{"compound": "Dy₃Y₂Pd₂Pb", "space_group": "I4̄2m, #121", "method": "r2SCAN meta-GGA", "remark": "4f moments left out", "total magnetic moment per formula unit [μB]": 0.00}
{"compound": "NdN", "space_group": "Fm-3m", "method": "GGA-PBEsol", "remark": "other calculations of this phase find no net moment", "magnetic moment [μB per formula unit]": 2.97}
{"compound": "high-pressure delta-vanadia", "method": "r2SCAN+rVV10", "total spin moment [μB/formula unit]": 0.00}
{"compound": "Eu₂FeF₆", "space_group": "Cmce, #64", "method": "PBE+U", "remark": "another spin order may be lower", "magnetic moment per formula unit [μB]": 10.00}
{"compound": "MnCl2", "space_group": "C2/m", "method": "LDA+U", "total spin moment [μB/formula unit]": 0.00}
{"compound": "PaSc₂Fe", "space_group": "Cmcm, #63", "method": "r2SCAN meta-GGA", "net magnetic moment [μB/formula unit]": 0.00}
{"compound": "Mn₂FeIr₂CoAl₂", "space_group": "P4̄m2, #115", "method": "AM05", "remark": "another spin order may be lower", "M_tot per f.u. [μ_B]": 7.01}
{"compound": "Rb2Au3In", "space_group": "Pmma", "method": "r2SCAN meta-GGA", "magnetic moment [μB/formula unit]": 0.00}
{"compound": "Zr₂Se", "space_group": "P4/nmm, #129", "method": "r2SCAN meta-GGA", "remark": "the magnetic order is undecided", "total magnetic moment [μB per formula unit]": 0.00}
{"compound": "Li₅SeS₂", "space_group": "P3m1, #156", "method": "r2SCAN meta-GGA", "magnetic moment per formula unit [μB]": 0.00}
{"compound": "LaIr2", "space_group": "Fd-3m", "method": "revTPSS", "total magnetic moment per formula unit [μB]": 0.00}
{"compound": "YbLuCo₄", "space_group": "I4̄m2, #119", "method": "HISS", "remark": "another spin order may be lower", "total spin moment [μB per formula unit]": 5.11}
{"compound": "CoNi2Pd", "space_group": "P3m1", "method": "DFT-LDA", "remark": "another spin order may be lower", "net moment [μB/formula unit]": 3.46}
{"compound": "SrMg4Pd", "space_group": "Pmma", "method": "r2SCAN meta-GGA", "total magnetic moment [μB per formula unit]": 0.00}
{"compound": "K2Co2O5", "space_group": "C2/m", "method": "r2SCAN+rVV10", "magnetic moment [μB/formula unit]": 0.00}
{"compound": "Tl2ScPaSe4", "space_group": "P2/m", "method": "r2SCAN+rVV10", "magnetic moment [μB per formula unit]": 1.96}
{"compound": "BePdSe2", "space_group": "P-4m2", "method": "r2SCAN meta-GGA", "total spin moment [μB per formula unit]": 0.00}
{"compound": "Fe₂NiAs", "space_group": "I4̄, #82", "method": "r2SCAN meta-GGA", "remark": "another spin order may be lower", "magnetic moment [μB per formula unit]": 4.88}
{"compound": "sodium hexafluoroarsenate", "space_group": "Pn3̄, #201", "method": "r2SCAN+rVV10", "net magnetic moment [μB/formula unit]": 0.00}
{"compound": "LiAuAl", "space_group": "F4̄3m, #216", "method": "r2SCAN meta-GGA", "total magnetic moment per formula unit [μB]": 0.00}
{"compound": "KPt₂Se₃", "space_group": "R3̄m, #166", "method": "r2SCAN meta-GGA", "total magnetic moment [μB per formula unit]": 0.00}
{"compound": "ThGeN", "space_group": "P2₁/m, #11", "method": "r2SCAN meta-GGA", "total spin moment [μB/formula unit]": 0.00}
{"compound": "HgSiO₂", "space_group": "Fd3̄m, #227", "method": "r2SCAN meta-GGA", "magnetic moment per formula unit [μB]": 0.00}
{"compound": "LaCuGeH", "space_group": "P3̄m1, #164", "method": "r2SCAN meta-GGA", "total magnetic moment per formula unit [μB]": 0.00}